Computed values

Formula & Symmetry & Method & Result \\
\hline
WMoSe$_2$Te$_2$ & P$\bar{6}$m2 & PBE+D3(BJ) & conventional cell volume 130.7 Å³; number of formula units Z 1; volume per atom 21.79 Å³ \\
Ag4LiI5 & R-3m & PBEsol & conventional cell volume (hexagonal axes, Z = 3) 800.5 Å³; volume per atom 26.68 Å³ \\
LiBiTeO6 & Imma & r2SCAN & conventional cell volume (Z = 4) 555.0 Å³ \\
K$_3$RhF$_6$ & C2/m & r2SCAN & conventional cell volume (20 atoms) 334.0 Å³ \\
ScAlN$_2$ & P$\bar{3}$m1 & r2SCAN & conventional cell volume 118.2 Å³; number of formula units Z 3; volume per atom 9.849 Å³ \\
V3Zn6Al2Ga & C2/m & HSE06 & conventional cell volume 333.9 Å³; number of atoms in the cell 24 \\
SnMgSeTe & P6$_3$mc & PBEsol & conventional cell volume (Z = 2) 244.5 Å³ \\
Al$_2$Fe$_2$Co & C2/m & MACE-MPA-0 (machine-learned potential) & conventional cell volume 122.1 Å³; number of formula units Z 2 \\
Li4Pd3 & I4/mmm & LDA & conventional cell volume 174.3 Å³; number of atoms in the cell 14 \\
V$_2$Rh$_2$ZnIn & P4mm & optPBE-vdW & conventional cell volume 94.96 Å³; number of atoms in the cell 6 \\
Ti$_3$Ni$_2$AgAl$_{15}$ & Cm & r2SCAN+rVV10 & conventional cell volume 649.2 Å³; number of formula units Z 2 \\
Na$_3$VO$_8$ & I$\bar{4}$2m & r2SCAN+D3(BJ) & conventional cell volume (24 atoms) 268.9 Å³ \\